Calculated properties

I4InLiO12, titanium incorporated on the iodine sublattice (site 2 of 2) in a sheet, substituted fraction x = 1/8 / r²SCAN+D3(BJ)-ATM (remark: doubtful) / ionization energy: 7.25 eV
YZr4O9 (space group P1), (10-1) surface, ending in 2 O over 2 O and Zr, from the bulk band edges / DFT-r2SCAN / surface ionization energy: 3.18 eV
B2 cesium chloride, (321) slab, terminated by half a plane of CsCl over CsCl, from the bulk band edges / DFT-HSE06 / surface ionization energy: 6.55 eV; vs experiment: CsCl (Pm-3m): surface ionisation energy = 7.71 eV (photoelectric threshold)
strontium metaniobate (space group C2/m), (010) slab, terminated by SrNb2O6 over SrNb2O6, from the bulk band edges / DFT-r2SCAN / surface ionization energy: 7.00 eV
As3NSn2Zn2 (space group C2), (001) slab / DFT-r2SCAN / surface ionization energy: 5.02 eV
Na7O6V (space group P2_13), (110) slab / DFT-r2SCAN / surface ionization energy: 3.29 eV
Ba2InGaO5 (space group Imma), (110) surface, ending in half a plane of InO over Ba, from the bulk band edges / DFT-r2SCAN / surface ionization energy: 4.22 eV
vlodavetsite (Ca2Al(SO4)2ClF2·4H2O), (001) slab, terminated by F over 4 H, from the bulk band edges / DFT-r2SCAN / surface ionization energy: 8.77 eV
AlAs8In7 (space group F-43m), (110) slab, terminated by As over In4As2, from the bulk band edges / r²SCAN+rVV10 / surface ionization energy: 5.13 eV
GeLi2S4Sr (space group I-42m), (110) slab, terminated by half a plane of Li over S, from the bulk band edges / DFT-r2SCAN / surface ionization energy: 5.48 eV
Mg3O4Zn (space group Pm-3m), (310) slab, terminated by half a plane of Mg2O2 over MgZnO2, from the bulk band edges / DFT-HSE06 / surface ionization energy: 5.32 eV
B2O9S2 (space group C2), 2D form, 1L nanosheet / DFT (LDA) / surface ionization energy: 9.30 eV
F6MoSr (space group R-3), (0001) slab, terminated by 3 F over Mo, from the bulk band edges / DFT-HSE06 / surface ionization energy: 7.87 eV
Bi5SbSe3Te6, sheet / HISS+SOC (remark: doubtful) / ionization energy: 5.87 eV
Cd3S2Te3Zn2 (space group R3m), (11-20) slab, film thickness 4.3 Å / DFT (LDA) / surface ionization energy: 5.82 eV
monoclinic praseodymium aluminum borate, (001) slab, terminated by O over O and Al, from the bulk band edges / DFT-r2SCAN (remark: 4f levels left out) / surface ionization energy: 7.80 eV
CsRhSe2 (space group P-3m1), (11-20) slab, film thickness 9.7 Å / DFT-r2SCAN / surface ionization energy: 3.05 eV
Ba2Sc2O5 (space group C2/c), (110) surface, ending in half a plane of O over O and Ba, from the bulk band edges / DFT-HSE06 / surface ionization energy: 5.65 eV
Br5In2K3 (space group I4/mmm), (110) slab, film thickness 9.8 Å / DFT-PBEsol / surface ionization energy: 4.46 eV
F6LiRh (space group R-3), (01-12) slab, terminated by F over 2 F, from the bulk band edges / DFT-r2SCAN / surface ionization energy: 8.66 eV
anti-bixbyite calcium nitride, (111) slab, terminated by 3 Ca over 3 Ca and 3 Ca, from the bulk band edges / DFT-HSE06 / surface ionization energy: 2.81 eV
O6Si2W (space group C2/c), (100) slab, terminated by O over W, from the bulk band edges / DFT-HSE06 / surface ionization energy: 5.40 eV
S3SeSi2 (space group Cm), (40-1) slab, terminated by S over Se, from the bulk band edges / DFT-HSE06 / surface ionization energy: 6.63 eV
silver aluminum sulfide (space group Pna2_1), (100) slab, film thickness 9.9 Å / optB88-vdW / surface ionization energy: 6.08 eV